## YCu2Al2 in I4/mmm
DFT-r2SCAN results
Y 4d PDOS at EF (states/eV/Y atom): 0.84
Cu 3d PDOS at EF (states/eV/Cu atom): 0.11
Al 3p PDOS at EF (states/eV/Al atom): 0.41

## TiTa3B8 in P6/mmm
DFT-r2SCAN results
R(450 nm): 56 %
R(550 nm): 66 %
R(633 nm): 66 %
R(650 nm): 67 %

## film of cubic PbSe(110) on cubic Cu3NbS4(110)
r2SCAN+rVV10 with HSE06 band edges results
valence band offset Ev(PbSe) − Ev(Cu3NbS4): 0.89 eV

## C3H8NNaO6S in No. 14
r2SCAN+rVV10 shifted to the HSE06 gap results
b-axis refractive index at 589 nm: 1.56
refractive index at 589 nm for light polarized at 35° to a: 1.59
RI at 589 nm (54° from the c axis): 1.60

## InMn2O5 in No. 63
DFT-HSE06 results
max. abs. magnetic moment per Mn atom (within atomic spheres): 3.06 μB

## Pt3ScGe2 in No. 12
DFT-r2SCAN results
atomic volume: 17 Å³/atom

## SrAs2 in No. 14
r2SCAN+rVV10 results
atomic volume: 27 Å³/atom

## TeSe in No. 139
r2SCAN+rVV10 results
Te 5s PDOS at EF (states/eV/Te atom): 0.026
Te 5p PDOS at EF (states/eV/Te atom): 0.33
Se 4p PDOS at EF (states/eV/Se atom): 0.28

## La2InAl2 in P4/mbm
DFT-r2SCAN results
absorptive part of the interband relative permittivity at 0.5 eV: 35
absorptive part of the interband relative permittivity at 0.75 eV: 34
absorptive part of the interband relative permittivity at 1 eV: 44
absorptive part of the interband relative permittivity at 1.25 eV: 39
absorptive part of the interband relative permittivity at 1.5 eV: 30
absorptive part of the interband relative permittivity at 2 eV: 26

## RuZr6O in No. 2
DFT-r2SCAN results
mean Zr Bader volume: 18.9 Å3
mean Ru Bader volume: 29.5 Å3
mean O Bader volume: 10.5 Å3

## Bi3Ti electrode on amorphous SiO2
DFT-r2SCAN results
remark: a learned potential made the glass
effective metal work function: 4.058 eV
vacuum WF of the gate electrode with the dielectric removed: 4.104 eV
work of adhesion Wad for rigid separation: 0.043 J/m2

## Ti4ZrN in No. 15, (20-1) slab, terminated by N over ZrTi4
DFT-r2SCAN results
electron work function: 4.4 eV

## Cd2Cu2Ba2S5 in No. 12, +1% uniaxial strain parallel to [001]
DFT-PBEsol results
lowest optical phonon frequency at Γ (imaginary shown as negative): 34.97 1/cm

## Zn2In2S5 in R3m
DFT-PBEsol results
E_f: -0.6 eV atom⁻¹

## Ca3Ge2As4 in P21/c, S on As's site, site 4e at 0.0 0.56 0.75, in the growth that favours it most
r2SCAN with HSE06 band edges results
remark: further charges may be stable
formation energy with the Fermi level at midgap: 1.08 eV

## TiYO3 in No. 9
r2SCAN+U shifted to the HSE06 gap results
theoretical energy difference ΔE (absorption onset minus band gap): 0.22 eV
direct contribution to the absorption coefficient at 589 nm: 5.9 per μm
η_max of an ideal 0.5 μm thick solar cell (direct transitions only): 23.1 %